First-principles data

Within r2SCAN with HSE06 band edges, interstitial O in CaSc2O4 (space group Fd-3m) (in the growth that favours it most) (remark: further charges may be stable) is found to have an energy of formation for net charge 0 with the electron chemical potential at the VBM of 1.90 eV and an energy of formation for net charge -2 with the electron chemical potential at the VBM of 7.44 eV.
Within r2SCAN with HSE06 band edges, Cu(i) in Ca4(CN2)N2 (space group No. 62) (in the growth that favours it most) (remark: further charges may be stable) is found to have an energy of formation for net charge 0 with the electron chemical potential at the VBM of 3.46 eV, an energy of formation for net charge -1 with the electron chemical potential at the VBM of 4.94 eV and an energy of formation for net charge -2 with the electron chemical potential at the VBM of 7.53 eV.
Sn(Sb) in CaAgSb (space group No. 62) (in the growth that favours it most) was studied in r2SCAN with HSE06 band edges, where its energy of formation for net charge 0 with the electron chemical potential at the VBM equals 0.11 eV and its energy of formation for net charge -1 with the electron chemical potential at the VBM equals 0.11 eV.
Within r2SCAN with HSE06 band edges, O vacancy in La2Zr2O7 (space group C2/m) (site 2c at 0 0 0.5, in the growth that favours it most) is found to have an energy of formation for net charge -4 with the electron chemical potential at the VBM of 23.69 eV.
Within r2SCAN with HSE06 band edges, O(i) in CsTaB2O6 (space group No. 31) (in the growth that favours it most) is found to have an energy of formation for net charge +2 with the electron chemical potential at the VBM of 0.11 eV, an energy of formation for net charge +1 with the electron chemical potential at the VBM of 0.74 eV, an energy of formation for net charge 0 with the electron chemical potential at the VBM of 2.25 eV, an energy of formation for net charge -1 with the electron chemical potential at the VBM of 4.53 eV and an energy of formation for net charge -2 with the electron chemical potential at the VBM of 6.46 eV.
Li on Mg's site in Mg2HfO4 (space group C2/m) (in the growth that favours it most) was studied in r2SCAN with HSE06 band edges (remark: further charges may be stable), where its energy of formation for net charge +1 with the electron chemical potential at the VBM equals 2.14 eV, its energy of formation for net charge 0 with the electron chemical potential at the VBM equals 1.38 eV and its energy of formation for net charge -1 with the electron chemical potential at the VBM equals 2.73 eV.
Within r2SCAN with HSE06 band edges, Ga(i) in GaAlO3 (space group No. 33) (in the growth that favours it most) is found to have an energy of formation for net charge +3 with the electron chemical potential at the VBM of -7.62 eV, an energy of formation for net charge +1 with the electron chemical potential at the VBM of 2.13 eV and an energy of formation for net charge 0 with the electron chemical potential at the VBM of 7.39 eV.
Within r2SCAN with HSE06 band edges, Al(Zn) in CaZn3O4 (space group No. 8) (site 2a at 0.5 0 0.49, in the growth that favours it most) is found to have an energy of formation for net charge +1 with the electron chemical potential at the VBM of -2.72 eV and an energy of formation for net charge 0 with the electron chemical potential at the VBM of 0.26 eV.
Cu(Mg) in α-magnesium sulfate (in the growth that favours it most) was studied in r2SCAN with HSE06 band edges, where its energy of formation for net charge -1 with the electron chemical potential at the VBM equals 4.32 eV.
Fe(Mg) in monoclinic magnesium tungstate (in the growth that favours it most) was studied in r2SCAN with HSE06 band edges (remark: further charges may be stable), where its energy of formation for net charge +3 with the electron chemical potential at the VBM equals -4.52 eV, its energy of formation for net charge +2 with the electron chemical potential at the VBM equals -3.79 eV and its energy of formation for net charge +1 with the electron chemical potential at the VBM equals -3.04 eV.
Si(B) in BaAl2O(BO3)2 (space group No. 155) (in the growth that favours it most) was studied in r2SCAN with HSE06 band edges, where its energy of formation for net charge +1 with the electron chemical potential at the VBM equals -1.13 eV, its energy of formation for net charge 0 with the electron chemical potential at the VBM equals 2.09 eV and its energy of formation for net charge -1 with the electron chemical potential at the VBM equals 6.66 eV.
Within r2SCAN with HSE06 band edges, Rh(Cu) in delafossite CuRhO2 (space group No. 166) (in the growth that favours it most) (remark: further charges may be stable) is found to have an energy of formation for net charge +1 with the electron chemical potential at the VBM of 0.39 eV, an energy of formation for net charge 0 with the electron chemical potential at the VBM of 1.15 eV and an energy of formation for net charge -1 with the electron chemical potential at the VBM of 2.66 eV.